r2SCAN+rVV10 predicts that AlGaIn₄Li₂Sb₄Te₄ (space group P-42m, no. 111) has a cell volume V of 513.1 Å³ and a number of formula units Z of 1.

DFT-PBE gives In₃Y₂BN₆ (space group Cm, no. 8) a volume of the conventional unit cell of 357.5 Å³, a number of formula units Z of 2 and a volume per atom of 14.90 Å³.

DFT-PBEsol gives Ga₂CoRu (space group Fm-3m, no. 225) a volume of the unit cell of 201.3 Å³ and a number of formula units Z of 4.

DFT-PBEsol gives MoB2 (space group P63/mmc) a cell volume of 108.1 Å³ and a number of formula units Z of 4.

AM05 gives Nb₂CSb MAX phase a unit cell volume (Z = 2) of 123.4 Å³.

MACE-MPA-0 (machine-learned potential) gives AgHf (space group P4/nmm, no. 129) a cell volume (4 atoms) of 77.56 Å³ and a volume per atom of 19.39 Å³.

MACE-MPA-0 (machine-learned potential) gives HfZnO₃ (space group R3c, no. 161) (remark: doubtful) a unit cell volume (hexagonal axes) of 361.9 Å³, a number of formula units Z of 6 and a volume per atom of 12.06 Å³.

r2SCAN+U predicts that Co₃KO₄ (space group P3₁21, no. 152) has a cell volume V (24 atoms) of 314.4 Å³.

DFT (r2SCAN) predicts that InGeO₃ (space group C2/c, no. 15) has a unit cell volume (40 atoms) of 552.0 Å³.

DFT (r2SCAN) predicts that gaspéite (NiCO₃) has a volume of the conventional unit cell (hexagonal axes) of 267.6 Å³ and a number of formula units Z of 6.

DFT (LDA) predicts that GaAg₃ (space group Pm-3m, no. 221) has a volume of the conventional unit cell of 63.29 Å³ and a number of atoms in the cell of 4.

LDA+U predicts that perovskite UKO₃ has a unit-cell volume of 79.73 Å³ and a number of atoms in the cell of 5.

rVV10 predicts that B₂NP (space group Amm2, no. 38) has a unit-cell volume (Z = 6) of 308.2 Å³.

DFT (r2SCAN) gives Pu₃MnTl₄O₁₂ (space group Im-3m, no. 229) a unit cell volume (Z = 2) of 608.8 Å³.

hybrid DFT (HSE06) gives ScKO₂ (space group P6₃/mmc, no. 194) a unit cell volume (Z = 2) of 110.0 Å³.

DFT-PBE predicts that Nb₃TaAs₂P₂ (space group Cm, no. 8) has a unit-cell volume of 270.8 Å³ and a number of atoms in the cell of 16.

DFT-PBEsol gives Cs2Ag2HfSeS3 (space group P1) a unit cell volume of 256.5 Å³ and a number of atoms in the cell of 9.

PET-MAD-S 1.6 (machine-learned potential) gives Ti3Ta2NbGe4 (space group Amm2) a cell volume V (Z = 2) of 322.5 Å³.

DFT-PBEsol predicts that PdYAs (space group Pnma, no. 62) has a unit cell volume (12 atoms) of 223.2 Å³ and a volume per atom of 18.60 Å³.

PET-OMat-S (machine-learned potential) predicts that ZnTe (space group P4₂/mnm, no. 136) has a conventional cell volume (8 atoms) of 249.3 Å³.

DFT-PBEsol gives Cr₃TiO₆ (space group R3, no. 146) a cell volume (hexagonal axes, Z = 3) of 285.6 Å³ and a volume per atom of 9.519 Å³.

r2SCAN+D3(BJ) gives HfH₂Te₂ (space group C2/m, no. 12) (remark: doubtful) a unit-cell volume of 249.8 Å³ and a number of atoms in the cell of 10.

DFT-PBEsol gives Cr6InSi (space group Pm-3) a volume of the unit cell (Z = 1) of 98.20 Å³ and a volume per atom of 12.28 Å³.

DFT (r2SCAN) gives Al₂Au₅SrAs (space group P2₁/m, no. 11) a unit cell volume (Z = 8) of 1439 Å³ and a volume per atom of 19.99 Å³.